Computed values

Within r²SCAN, Mn7PtN2 (space group P4/mmm) is found to have a density of states at the Fermi energy including spin-orbit interaction of 0.50 per eV per atom and an E_coh (SOC) of 4.21 eV/atom. Ti6IrSn2 intermetallic (space group P-62m) was studied in r²SCAN, where its density of states at the Fermi energy including spin-orbit interaction equals 0.50 per eV per atom. BaAuGaGe2 (space group I-4m2) was studied in r²SCAN, where its density of states at the Fermi energy including spin-orbit interaction equals 0.25 per eV per atom. Ti4AuSnC2 (titanium gold tin carbide) (space group P-6m2) was studied in r²SCAN, where its density of states at the Fermi energy including spin-orbit interaction equals 0.60 per eV per atom. Within r²SCAN, TaNb4C4 (tantalum niobium carbide) (space group I4/m) is found to have a density of states at the Fermi energy including spin-orbit interaction of 0.34 per eV per atom and an E_coh (SOC) of 7.70 eV/atom. Within r²SCAN, Hf3CoNi2Al3 (space group P-62m) is found to have a density of states at the Fermi energy including spin-orbit interaction of 0.56 per eV per atom and an E_coh (SOC) of 5.34 eV/atom. WRh2Ir intermetallic (space group Cmcm) was studied in r²SCAN, where its density of states at the Fermi energy including spin-orbit interaction equals 0.69 per eV per atom and its E_coh (SOC) equals 6.44 eV/atom. Within r²SCAN, Fe2HfSb (iron hafnium antimonide) (space group P63/mmc) is found to have a density of states at the Fermi energy including spin-orbit interaction of 0.55 per eV per atom. Within r²SCAN, Sr2Pd4Zn3Sn (space group P-4m2) is found to have a density of states at the Fermi energy including spin-orbit interaction of 0.40 per eV per atom. Within r²SCAN, FeIrP (iron iridium phosphide) (space group F-43m) is found to have a density of states at the Fermi energy including spin-orbit interaction of 0.59 per eV per atom and an E_coh (SOC) of 5.08 eV/atom. Sr2Pd3Sn4Ge (strontium palladium tin germanide) (space group P-4m2) was studied in r²SCAN, where its density of states at the Fermi energy including spin-orbit interaction equals 0.38 per eV per atom. La4SiSbTe2 (space group P2/m) was studied in r2SCAN+rVV10, where its density of states at the Fermi energy including spin-orbit interaction equals 0.30 per eV per atom.